Task: estimate the r2SCAN+rVV10 result for CsHgInSe₃ in C2/c, No. 15.
Answer: crystallographic density D_x 5.72 g cm⁻³, formation energy ΔE_cp relative to the most competing phases 4 meV/atom and crystal binding energy relative to isolated atoms 2.88 eV/atom

Q: What does PBEsol give for ScTiOs2 in Fm-3m?
A: The crystallographic density D_x is 13.00 g cm⁻³, the formation energy ΔE_cp relative to the most competing phases is 45 meV/atom and the N(E_F) is 0.72 per eV per atom.